Simulation summary

ferberite (WFeO4) | PET-OMat-S (machine-learned potential) | conventional cell volume (12 atoms): 142.0 Å³ | volume per atom: 11.83 Å³
Ru2VHf3 (space group P4/mmm, tetragonal) | r²SCAN | conventional cell volume: 104.7 Å³ | number of formula units Z: 1 | volume per atom: 17.45 Å³